Simulation summary

When TlLaThN₂ (thallium lanthanum thorium nitride) (I4mm, tetragonal) is calculated with DFT (r2SCAN), the density ρ is 8.55 g cm⁻³, the energy above the convex hull of competing phases is 88 meV/atom, the E_coh per atom is 5.60 eV atom⁻¹ and the Fermi-level density of states is 0.08 per eV per atom.

When CuTaF₆ (copper tantalum fluoride) (I4/m, tetragonal) is calculated with DFT (r2SCAN), the density ρ is 4.61 g cm⁻³, the energy above the convex hull of competing phases is 67 meV/atom and the E_coh per atom is 5.04 eV atom⁻¹.

When AgNiF₆ (silver nickel fluoride) (P1̄, triclinic) is calculated with r²SCAN+U, the density ρ is 4.74 g cm⁻³.

When KLiF₂ (potassium lithium fluoride) (Pnma, orthorhombic) is calculated with DFT (r2SCAN), the density ρ is 2.47 g cm⁻³ and the E_coh per atom is 4.04 eV atom⁻¹.

When Nb₃CP₂ (P6₃/mmc, hexagonal) is calculated with r²SCAN+rVV10, the density ρ is 6.80 g cm⁻³, the energy above the convex hull of competing phases is -25 meV/atom, the E_coh per atom is 6.86 eV atom⁻¹ and the Fermi-level density of states is 0.27 per eV per atom.

When Ra₂SrMoO₆ (radium strontium molybdenum oxide) (P6₃mc, hexagonal) is calculated with DFT (r2SCAN), the density ρ is 6.83 g cm⁻³, the energy above the convex hull of competing phases is 91 meV/atom and the E_coh per atom is 5.47 eV atom⁻¹.

When MnSO₅H (C2/c, monoclinic) is calculated with DFT-PBE, the density ρ is 3.00 g cm⁻³, the energy above the convex hull of competing phases is -27 meV/atom and the E_coh per atom is 4.47 eV atom⁻¹.

When Rb₂AgFeCl₆ (rubidium silver iron chloride) (R3̄m, rhombohedral) is calculated with r²SCAN+rVV10, the density ρ is 3.47 g cm⁻³, the energy above the convex hull of competing phases is 17 meV/atom and the E_coh per atom is 3.33 eV atom⁻¹.